At the DFT-r2SCAN level, SrMgAsH (space group P4/nmm) shows a unit cell volume (8 atoms) of 164.9 Å³.

According to r2SCAN+rVV10, CaMgSb2 (space group Pnma) has a cell volume (Z = 4) of 441.0 Å³ and a volume per atom of 27.56 Å³.

According to DFT-PBEsol, chalcopyrite ZnSnAs2 (space group I-42d) has a unit-cell volume of 400.3 Å³, a number of atoms in the cell of 16 and a volume per atom of 25.02 Å³.

At the DFT-r2SCAN level, imiterite Ag2HgS2 shows a unit cell volume (10 atoms) of 207.5 Å³.

At the DFT-r2SCAN level, Mn2TaO6 (space group P42nm) shows a volume of the unit cell (Z = 2) of 187.2 Å³.

According to DFT-PBE, Ga4AlAs2PSb2 (space group Cm) has a volume of the unit cell of 508.2 Å³, a number of formula units Z of 2 and a volume per atom of 25.41 Å³.

According to DFT (LDA), HfSi3O8 (space group P2/m) has a unit-cell volume (Z = 1) of 105.2 Å³.

According to r2SCAN+U, AgVF7 (space group C2/m) has a cell volume of 230.2 Å³, a number of atoms in the cell of 18 and a volume per atom of 12.79 Å³.